DFT results

Formula	Space group	System	measured	Functional	Remark	Result
cobalt titanium oxide (CoTiO3)	R-3	-	-	hybrid DFT (HSE06)	-	calculated smallest valence-to-conduction band separation at the same k-point 3.69 eV
scandium platinum silicide (ScPt5Si)	P4/mmm	-	-	DFT (r2SCAN)	-	cell volume per atom 16 A^3/atom
cubic V(110)/cubic VH2(111)	-	-	-	r²SCAN+rVV10	-	interface separation energy 4.17 J m-2; shortest nearest-neighbor distance across the interface 1.79 Å; contact potential difference Φ(V) − Φ(VH2) 0.378 eV
barium yttrium telluride (BaYTe2)	R-3m	-	-	MACE-MPA-0 (machine-learned potential)	-	C44 38.15 GPa; Poisson's ratio νH in the Hill approximation 0.268; longitudinal sound velocity vl (polycrystalline) 3.704 km/s; transverse acoustic velocity vT in polycrystalline form 2.086 km/s; Debye temperature derived from elastic moduli 210.3 K
intermetallic Pd3Pb4	R-3m	-	-	PET-MAD-S 1.6 (machine-learned potential)	-	C44 26.28 GPa; Poisson's ratio νH in the Hill approximation 0.386; longitudinal sound velocity vl (polycrystalline) 2.900 km/s; transverse acoustic velocity vT in polycrystalline form 1.248 km/s; Debye temperature derived from elastic moduli 146.2 K
C14H8Cu2N6O	C2/c	-	-	r²SCAN+rVV10	-	electric field gradient (EFG) Vzz at copper nuclei -6.89 ×10²¹ V/m²; asymmetry parameter of the electric field gradient at Cu 0.83; magnitude of CQ(Cu) 36.6 MHz; highest nuclear quadrupole resonance frequency of copper 20.3 MHz; electric field gradient (EFG) Vzz at oxygen nuclei 13.2 ×10²¹ V/m²; asymmetry parameter of the electric field gradient at O 0.15
amorphous Si-Sr-O-N (cation ratio Si:Sr = 62:38, N/(N+O) = 0.19)	-	-	-	DFT (r2SCAN)	a learned potential made the glass	total dielectric constant (electronic + ionic) 8.57
ordered PtS0.2Se1.8	P3m1	neutral V_Se (site 2 of 9), 60-atom supercell, referenced to the pure elements	-	rVV10	-	ΔEf 1.7 eV
Mg2PSe	Cmmm	-	-	DFT (r2SCAN)	-	valence-band separation Ev1 − Ev2 0.10 eV
Cs4Bi2CdCl12	R-3m	-	-	r²SCAN+rVV10	-	vibrational free energy at 50 K 18 meV atom⁻¹; vibrational free energy at 100 K 9 meV atom⁻¹; vibrational free energy at 200 K -24 meV atom⁻¹; vibrational free energy at 298 K -68 meV atom⁻¹; vibrational free energy at 600 K -246 meV atom⁻¹; vibrational free energy at 1000 K -543 meV atom⁻¹
magnesium gold hafnium sulfide (MgAu2HfS4)	P2/m	-	-	hybrid DFT (HSE06)	-	heat of formation -1.0 eV atom⁻¹
lithium thallium indium fluoride (LiTlInF6)	P312	-	-	r²SCAN shifted to the HSE06 gap	-	calculated absorption onset relative to the band gap 0.54 eV; energy at which direct absorption first reaches 10 per micrometre 1.50 eV; optical absorption coefficient for vertical transitions at a wavelength of 589 nm 0.15 per μm; theoretical maximum power conversion efficiency of a 0.5 μm thick solar cell from direct absorption 8.9 %
Ca2Ni6P5	I4/mmm	-	-	DFT (r2SCAN)	-	λe-ph 0.35; percentage of the electron-phonon coupling constant λ from the three lowest branches 21 %; superconducting critical temperature Tc 0.10 K; anisotropic Tc 0.19 K; Tc (McMillan) 0.12 K; superconducting transition temperature from the Allen–Dynes formula 0.12 K
zinc manganese chromium sulfide (ZnMn3Cr8S16)	R3m	-	-	DFT (r2SCAN)	-	shear modulus G 39.3 GPa; elastic modulus 103 GPa; Poisson's ratio 0.31; crystal density 3.77 g cm⁻³; bulk modulus under hydrostatic loading 89.5 GPa; universal elastic anisotropy (AU) 0.30
potassium palladium selenide (K2Pd3Se4)	Fmmm	-	-	DFT (PBEsol)	doubtful	low-frequency dielectric constant 14
amorphous Ge9Se50Te41	-	-	-	DFT (r2SCAN)	a learned potential made the glass	total dielectric constant (electronic + ionic) 21.4
sodium bismuth uranium selenide (NaBi2USe6)	R3	-	-	r²SCAN+rVV10	-	calculated smallest valence-to-conduction band separation at the same k-point 1.35 eV; calculated band-gap energy (incl. SOC) 0.74 eV
PbNp(PO4)2	R-3	-	-	r²SCAN+U	-	electric field gradient (EFG) Vzz at lead nuclei 7.87 ×10²¹ V/m²; asymmetry parameter of the electric field gradient at Pb 0.00; electric field gradient (EFG) Vzz at phosphorus nuclei -2.81 ×10²¹ V/m²; asymmetry parameter of the electric field gradient at P 0.00
chalcopyrite AgGaS2	-	-	band gap 2.7 eV (300 K, thermal gap)	DFT (PBE)	-	calculated smallest valence-to-conduction band separation at the same k-point 0.92 eV
C13H9BrF5N	Pc	-	-	r²SCAN+SOC	-	SOC-induced valence-band spin splitting 1 meV; spin-splitting coefficient αVB 0.05 eV Å; CB spin splitting 0.00 meV
SrZrO3	Pnma	(100) surface, ending in 2 O over SrO	-	DFT (r2SCAN)	-	specific surface energy 1.4 J m-2
LaPN2	C2/c	temp. 300 K	-	DFT (r2SCAN)	-	phonon thermal conductivity along the a axis 5.2 W/(m·K); b-axis lattice thermal conductivity 4.2 W/(m·K); c-axis phonon thermal conductivity kph 6.0 W/(m·K)
yttrium manganese boride (YMn4B)	P6/mmm	-	-	r²SCAN+SOC	-	magnetocrystalline anisotropy constant -2.12 MJ/m³; magnetic anisotropy ΔE -0.29 meV per magnetic atom; spin magnetization 0.64 T
BaSe2F10	C2/c	electrons	-	r²SCAN+SOC	-	Seebeck coefficient at 300 K and a carrier concentration of 1e+18 cm⁻³ -681 μV K⁻¹; Seebeck coefficient at 300 K and a carrier concentration of 1e+19 cm⁻³ -483 μV K⁻¹; Seebeck coefficient at 300 K and a carrier concentration of 1e+20 cm⁻³ -288 μV K⁻¹; Seebeck coefficient at 300 K and a carrier concentration of 1e+21 cm⁻³ -110 μV K⁻¹
RaLaBr5	C2/c	-	-	r²SCAN+rVV10	-	cell volume per atom 33 A^3/atom
intermetallic Dy6Zn23	Fm-3m	-	-	DFT (r2SCAN)	-	interband contribution to ε2 at 3 eV 18; interband contribution to ε2 at 5 eV 5.9
scheelite-type SrMoO4	-	Mo_i	-	r²SCAN with HSE06 band edges	further charges may be stable	trap level Et − Ev (+/0) 3.87 eV; trap depth Ec − Et (+/0) 1.38 eV
K4Pa3UN8	R-3m	-	-	DFT (r2SCAN)	-	electron mass m* in the basal (ab) plane 16 m_e; electron effective mass me* along the c direction 4.5 m_e
Sr2MgAsP	Cmc21	-	-	r²SCAN+rVV10	-	n-type DOS effective mass 0.51 m_e; conduction-band effective DOS at 300 K 9.3e+18 per cm³; energy distance from the lowest conduction band to the next 0.67 eV; effective mass of a hole (m*h) 0.76 m_e; effective hole mass for density of states calculations 0.91 m_e; effective density of states in the valence band at 300 K 2.2e+19 per cm³
sodium rhodium plutonium sulfide (Na3Rh2PuS6)	C2/m	-	-	DFT (r2SCAN)	-	n-type DOS effective mass 2.1 m_e; conduction-band effective DOS at 300 K 7.4e+19 per cm³; separation between the lowest conduction band and the next one of the same spin 0.15 eV; effective mass of a hole (m*h) 4.2 m_e; effective hole mass for density of states calculations 5.6 m_e; effective density of states in the valence band at 300 K 3.3e+20 per cm³
intermetallic PtCu2	C2/m	-	-	DFT (r2SCAN)	-	R at λ = 450 nm 57 %; R at λ = 550 nm 63 %; R at λ = 633 nm 65 %; R at λ = 650 nm 65 %
francium lithium lead sulfide (FrLiPbS2)	C2/m	-	-	r²SCAN+rVV10	-	n-type DOS effective mass 0.52 m_e; conduction-band effective DOS at 300 K 9.5e+18 per cm³; energy distance from the lowest conduction band to the next 0.53 eV; effective mass of a hole (m*h) 2.3 m_e; effective hole mass for density of states calculations 4.7 m_e; effective density of states in the valence band at 300 K 2.6e+20 per cm³